Calculated properties

r²SCAN gives Ca2HfSnO6 in P21/c a principal component of the electric field gradient at the calcium site of -2.52 ×10²¹ V/m², a η_Q(Ca) of 0.21, an unsigned quadrupole coupling constant (QCC) of Ca of 2.48 MHz, a highest pure quadrupole resonance frequency of calcium of 0.530 MHz, a principal component of the electric field gradient at the hafnium site of 4.54 ×10²¹ V/m² and a η_Q(Hf) of 0.67.

r2SCAN+U predicts that PbFeGe3O7(OH)2·H2O in P21/m has a principal component of the electric field gradient at the lead site of 9.24 ×10²¹ V/m², a η_Q(Pb) of 0.27, a principal component of the electric field gradient at the iron site of 13.8 ×10²¹ V/m² and a η_Q(Fe) of 0.39.

r²SCAN gives Sr2InGa2 in C2/m a principal component of the electric field gradient at the indium site of 3.25 ×10²¹ V/m², a η_Q(In) of 0.84, an unsigned quadrupole coupling constant (QCC) of In of 60.8 MHz and a highest pure quadrupole resonance frequency of indium of 9.52 MHz.

r²SCAN gives Ni6CuZn in P-6m2 a principal component of the electric field gradient at the copper site of -1.12 ×10²¹ V/m², a η_Q(Cu) of 0.00, an unsigned quadrupole coupling constant (QCC) of Cu of 5.93 MHz, a highest pure quadrupole resonance frequency of copper of 2.97 MHz, a principal component of the electric field gradient at the zinc site of 0.04 ×10²¹ V/m² and a η_Q(Zn) of 0.00.

r²SCAN predicts that Fe3Pd12Ag in P4/mmm has a principal component of the electric field gradient at the silver site of 1.43 ×10²¹ V/m² and a η_Q(Ag) of 0.00.

r²SCAN gives Cu2PdGe in Fmmm a principal component of the electric field gradient at the palladium site of -6.65 ×10²¹ V/m², a η_Q(Pd) of 0.44, an unsigned quadrupole coupling constant (QCC) of Pd of 106 MHz, a highest pure quadrupole resonance frequency of palladium of 30.7 MHz, a principal component of the electric field gradient at the germanium site of -2.95 ×10²¹ V/m² and a η_Q(Ge) of 0.82.

r2SCAN+U+rVV10 predicts that KHgCrCl6 in P-31c has a principal component of the electric field gradient at the chlorine site of -11.1 ×10²¹ V/m², a η_Q(Cl) of 0.80, an unsigned quadrupole coupling constant (QCC) of Cl of 21.9 MHz and a highest pure quadrupole resonance frequency of chlorine of 12.0 MHz.

r²SCAN predicts that Sr6Cr9O2S22 in R-3 has a principal component of the electric field gradient at the strontium site of 3.26 ×10²¹ V/m², a η_Q(Sr) of 0.34, an unsigned quadrupole coupling constant (QCC) of Sr of 24.0 MHz, a highest pure quadrupole resonance frequency of strontium of 3.97 MHz, a principal component of the electric field gradient at the oxygen site of 2.09 ×10²¹ V/m² and a η_Q(O) of 0.00.